First-principles data

Ba2CeGeO6 in Fm-3m, cubic | r2SCAN shifted to the HSE06 gap | direct optical absorption onset E_onset at 10 μm⁻¹: 4.18 eV | absorption coefficient at 589 nm from direct transitions: 0.00 per μm | limiting efficiency of a 0.5-micrometre-thick solar cell based on the direct absorption spectrum: 0.0 %
NaTl2GaF6 in Fm-3m, cubic | r2SCAN shifted to the HSE06 gap | direct optical absorption onset E_onset at 10 μm⁻¹: 5.69 eV | absorption coefficient at 589 nm from direct transitions: 0.00 per μm | limiting efficiency of a 0.5-micrometre-thick solar cell based on the direct absorption spectrum: 0.0 %
IrSI in Pmmn, orthorhombic | r2SCAN+rVV10 shifted to the HSE06 gap | direct optical absorption onset E_onset at 10 μm⁻¹: 1.60 eV | limiting efficiency of a 0.5-micrometre-thick solar cell based on the direct absorption spectrum: 28.1 %
Rb2CaVF6 in Fm-3m, cubic | r2SCAN+U shifted to the HSE06 gap | direct optical absorption onset E_onset at 10 μm⁻¹: 5.91 eV | absorption coefficient at 589 nm from direct transitions: 0.00 per μm | limiting efficiency of a 0.5-micrometre-thick solar cell based on the direct absorption spectrum: 0.0 %
CsCl-type potassium bromide | r2SCAN+rVV10 shifted to the HSE06 gap | direct optical absorption onset E_onset at 10 μm⁻¹: 6.34 eV | absorption coefficient at 589 nm from direct transitions: 0.00 per μm | limiting efficiency of a 0.5-micrometre-thick solar cell based on the direct absorption spectrum: 0.0 %
pyrochlore terbium titanate | r2SCAN shifted to the HSE06 gap | direct optical absorption onset E_onset at 10 μm⁻¹: 4.74 eV | absorption coefficient at 589 nm from direct transitions: 0.00 per μm | limiting efficiency of a 0.5-micrometre-thick solar cell based on the direct absorption spectrum: 0.0 %
KRuIrO6 in P312 | r2SCAN shifted to the HSE06 gap | direct optical absorption onset E_onset at 10 μm⁻¹: 1.94 eV | limiting efficiency of a 0.5-micrometre-thick solar cell based on the direct absorption spectrum: 27.5 %
C26H10F2N4Se2 in P-1 | r2SCAN+rVV10 shifted to the HSE06 gap | direct optical absorption onset E_onset at 10 μm⁻¹: 1.44 eV | limiting efficiency of a 0.5-micrometre-thick solar cell based on the direct absorption spectrum: 21.3 %